| Formula | Symmetry | System | Method | Theoretical energy band gap [eV] |
|---|---|---|---|---|
| SO2Cl2 | Fdd2 | at 4 GPa | ωB97X | 11.15 |
| Bi₃O₂Se₃ | No. 139 | - | G0W0 with spin-orbit coupling | 0.56 |
| Ag₂AlBS₄ | No. 82 | - | G0W0 with spin-orbit coupling | 3.41 |
| disodium dimolybdate (Na₂Mo₂O₇) | No. 2 | - | HSE06 hybrid DFT | 4.82 |